DFT results

Within r2SCAN, MgAgAu$_2$ (Pmmn) is found to have an electric field gradient V$_{zz}$ at Mg of -0.17 ×10²¹ V/m², a Mg-site field-gradient asymmetry parameter of 0.49, a Mg quadrupolar coupling magnitude of 0.838 MHz, a highest ν$_{NQR}$(Mg) of 0.241 MHz, an electric field gradient V$_{zz}$ at Ag of 3.14 ×10²¹ V/m² and an Ag-site field-gradient asymmetry parameter of 0.35.
RbTlBeF$_4$ (P2$_1$/m) was studied in r2SCAN, where its electric field gradient V$_{zz}$ at Be equals -0.062 ×10²¹ V/m², its Be-site field-gradient asymmetry parameter equals 0.97, its Be quadrupolar coupling magnitude equals 0.079 MHz and its highest ν$_{NQR}$(Be) equals 0.045 MHz.
Within r2SCAN+rVV10, Re$_3$Se$_4$Cl (P$\bar{1}$) is found to have an electric field gradient V$_{zz}$ at Cl of 17.7 ×10²¹ V/m², a Cl-site field-gradient asymmetry parameter of 0.02, a Cl quadrupolar coupling magnitude of 35.0 MHz and a highest ν$_{NQR}$(Cl) of 17.5 MHz.
EuY2Te4 (P2/m) was studied in r2SCAN+rVV10, where its electric field gradient V$_{zz}$ at Eu equals -4.67 ×10²¹ V/m², its Eu-site field-gradient asymmetry parameter equals 0.27, its Eu quadrupolar coupling magnitude equals 102 MHz and its highest ν$_{NQR}$(Eu) equals 30.2 MHz.